Formula & Space group & Theory & Remark & Result \\
\hline
NbON & P4/nmm & r2SCAN+rVV10 & - & total spin moment 0.00 μB per formula unit \\
NiPd5In2 & Cmmm & DFT (r2SCAN) & - & total magnetic moment 0.00 μB/formula unit \\
magnesium iron indium nitride Mg3FeInN4 & No. 7 & DFT (r2SCAN) & - & net moment per formula unit 0.00 μB \\
wurtzite InN & P63mc & hybrid DFT (HSE06) & - & net magnetic moment per formula unit 0.00 μB \\
Sr$_{3}$ZrTiRuO$_{9}$ & Amm2, #38 & hybrid DFT (HSE06) & another spin order may be lower & magnetic moment 2.00 μB/formula unit \\
VI$_{3}$O$_{9}$ & P6$_{3}$, #173 & DFT (r2SCAN) & another spin order may be lower & magnetic moment 2.00 μB/formula unit \\
SrSc$_{2}$Pt$_{3}$ & P6/mmm, #191 & DFT (r2SCAN) & - & net magnetic moment 0.00 μB per formula unit \\
YBiTe$_{3}$ & R3m, #160 & optB86b-vdW & - & magnetic moment 0.00 μB per formula unit \\
Cu$_{2}$WO$_{4}$ & P$\bar{1}$, #2 & hybrid DFT (HSE06) & - & net magnetic moment 0.00 μB per formula unit \\
CrCuTe$_{4}$ & P2/m, #10 & PBEsol+SOC & other calculations of this phase find no net moment & magnetic moment 2.69 μB/formula unit \\
TlBi$_{2}$O$_{4}$Br & P4/mmm, #123 & r2SCANh & - & net moment 0.00 μB per formula unit \\
Rb$_{2}$CuFeCl$_{6}$ & Fm$\bar{3}$m, #225 & HSE06+D3 & - & net moment per formula unit 0.00 μB \\
cubic K2SiF6 & Fm-3m & r2SCAN0 & - & magnetic moment 0.00 μB/formula unit \\
YBi$_{12}$Sc$_{11}$O$_{48}$ & C2, #5 & r2SCANh & - & net magnetic moment per formula unit 0.00 μB \\
VPt$_{2}$SSe$_{5}$ & P3m1, #156 & rVV10+SOC & another spin order may be lower & magnetic moment 1.26 μB per formula unit \\
CoMn$_{2}$F$_{6}$ & P2$_{1}$/c, #14 & r2SCAN+U & - & net moment 0.00 μB per formula unit \\
Th$_{3}$Si$_{5}$Te & Ama2, #40 & r2SCAN+rVV10 & - & net moment 0.00 μB per formula unit \\
BaCoS2O8 & C2/m & HISS & other calculations of this phase find no net moment & net moment 3.0 μB per formula unit \\
delafossite AgFeO2 & R-3m & r2SCAN+U & - & total spin moment 0.00 μB/formula unit \\
perovskite MgGeO$_{3}$ & - & DFT (r2SCAN) & - & net magnetic moment 0.00 μB per formula unit \\
BaHfCl$_{6}$ & R$\bar{3}$, #148 & r2SCAN+rVV10 & - & net moment per formula unit 0.00 μB \\
Au2TlBi2 & C2/m & DFT (r2SCAN) & - & total magnetic moment 0.00 μB/formula unit \\
AcTaO$_{4}$ & Cmc2$_{1}$, #36 & DFT (r2SCAN) & - & magnetic moment 0.00 μB/formula unit \\
CoSn$_{4}$ & Ccce, #68 & DFT (r2SCAN) & the magnetic order is undecided & total spin moment per formula unit 0.00 μB \\
Pd$_{4}$Sb & C2/m, #12 & DFT (r2SCAN) & - & total spin moment 0.00 μB/formula unit \\
Rb$_{2}$NaMnF$_{6}$ & I4/mmm, #139 & r2SCAN+rVV10 & - & net magnetic moment 4.0 μB per formula unit \\
Cs2PbCl4 & I4/mmm & HSEsol & - & magnetic moment 0.00 μB per formula unit \\
LiTaO$_{3}$ & Pnma, #62 & DFT (r2SCAN) & - & total magnetic moment 0.00 μB/formula unit \\
SrGeB$_{2}$O$_{6}$ & P1, #1 & DFT-PBE & - & total spin moment 0.00 μB per formula unit \\
LiBeAs & P4/nmm & DFT (r2SCAN) & - & magnetic moment 0.00 μB per formula unit \\
Mg3Zn3Te4Se2 & P-4m2 & hybrid DFT (HSE06) & - & magnetic moment per formula unit 0.00 μB \\
Ru3Si & Fm-3m & DFT (r2SCAN) & - & magnetic moment 3.14 μB/formula unit \\